r²SCAN+U run on NiSeO3 (Pnma), (001) surface, ending in O over 2 O, from the bulk band edges finished: surface electron affinity (EA) = 3.23 eV
r²SCAN+U run on (0001) rhombohedral HfMnO3 surface (R-3, rhombohedral), outermost layer Mn, subsurface 3 O, from the bulk band edges finished: surface electron affinity (EA) = 0.99 eV
r²SCAN+rVV10 run on (121) monoclinic ordered SrTe0.75S0.25 surface (P2/c, monoclinic), outermost layer Sr, subsurface Sr2Te3S, from the bulk band edges finished: surface electron affinity (EA) = 2.52 eV
r²SCAN+U run on (110) melilite-type CoCa2Si2O7 surface, outermost layer half a layer of Co, subsurface 2 O, from the bulk band edges finished: surface electron affinity (EA) = 1.63 eV
DFT (PBEsol) run on Bi2InS4I (C2/m), (010) surface, 7.9 Å film finished: surface electron affinity (EA) = 3.97 eV
hybrid DFT (HSE06) run on (010) orthorhombic PbN3Br surface (Pnma, orthorhombic), t_film = 8.4 Å finished: surface electron affinity (EA) = 2.80 eV
hybrid DFT (HSE06) run on (101) orthorhombic RhLaS3 surface (Pnma, orthorhombic), outermost layer S, subsurface La, from the bulk band edges finished: surface electron affinity (EA) = 4.30 eV
r²SCAN+rVV10 run on chalcostibite CuSbS2 (Pnma), (001) surface, ending in CuS over S, from the bulk band edges finished: surface electron affinity (EA) = 4.28 eV; vs measured: CuSbS2 (Pnma): surface electron affinity 3.43 eV (XPS)
mBEEF run on (11-20) rhombohedral AlCdSbSe surface (R3m, rhombohedral), t_film = 19.5 Å finished: surface electron affinity (EA) = 4.14 eV
DFT (r2SCAN) run on (11-20) trigonal ordered Cs1.5Rb0.5KSb surface (P3m1, trigonal), t_film = 15.4 Å finished: surface electron affinity (EA) = 2.01 eV
HISS run on (010) orthorhombic ordered Mg0.5Zn0.5S surface (Pnma, orthorhombic), t_film = 7.3 Å (remark: doubtful: the cells may differ in a second way, such as a distortion that only some of them made, so their differences needn't come from the stated change) finished: surface electron affinity (EA) = 2.87 eV
HSE06+D3 run on tetragonal CaHI (P4/nmm, tetragonal), freestanding sheet, 3-layer stack (remark: doubtful: the cell may not be fully relaxed) finished: surface electron affinity (EA) = 2.54 eV
hybrid DFT (HSE06) run on (210) pyrite-type ZnS2 surface, outermost layer half a layer of Zn, subsurface S, from the bulk band edges finished: surface electron affinity (EA) = 3.44 eV
hybrid DFT (HSE06) run on (011) triclinic Pd3As2O8 surface (P-1, triclinic), outermost layer Pd, subsurface 2 O, from the bulk band edges finished: surface electron affinity (EA) = 5.01 eV
DFT (PBEsol) run on Pb2CdSeTe2 (Imm2), (010) surface, 12.4 Å film finished: surface electron affinity (EA) = 4.20 eV
hybrid DFT (HSE06) run on (210) cubic ZrCa6Se8 surface (Fm-3m, cubic), outermost layer Se, subsurface Ca2ZrSe2, from the bulk band edges finished: surface electron affinity (EA) = 3.29 eV
hybrid DFT (HSE06) run on Mg2ZnN2 (I4/mmm), (110) surface, ending in Mg2ZnN2 over Mg2ZnN2, from the bulk band edges finished: surface electron affinity (EA) = 3.39 eV
r²SCAN+U run on (010) monoclinic Fe2Rb4O5 surface (C2/c, monoclinic), outermost layer Rb, subsurface Rb and 2 O, from the bulk band edges finished: surface electron affinity (EA) = -0.06 eV
hybrid DFT (HSE06) run on (010) monoclinic MnSeO3 surface (P2_1/c, monoclinic), outermost layer Se (out of SeO), subsurface half a layer of Mn2O4, O (out of SeO), O, Mn, O, SeO, SeO, O, Mn, O and SeO, from the bulk band edges finished: surface electron affinity (EA) = 1.91 eV
r²SCAN+rVV10 run on ZnInF3 (Cmcm), (021) surface, ending in F over InF, from the bulk band edges finished: surface electron affinity (EA) = 4.45 eV
DFT (r2SCAN) run on (100) tetragonal CdPb2SSe2 surface (I4mm, tetragonal), t_film = 8.4 Å finished: surface electron affinity (EA) = 3.61 eV
hybrid DFT (HSE06) run on BaAl2O4 (P212121), (001) surface, ending in Al2O3 over Al2O3, from the bulk band edges finished: surface electron affinity (EA) = 1.97 eV
DFT (PBEsol) run on (100) tetragonal BiAgCs2Cl6 surface (I4/m, tetragonal), t_film = 7.5 Å finished: surface electron affinity (EA) = 3.63 eV
r²SCAN+rVV10 run on (001) tetragonal ordered Cd0.5Zn0.5Te surface (P-4m2, tetragonal), outermost layer half a layer of Cd, subsurface Te, from the bulk band edges finished: surface electron affinity (EA) = 3.73 eV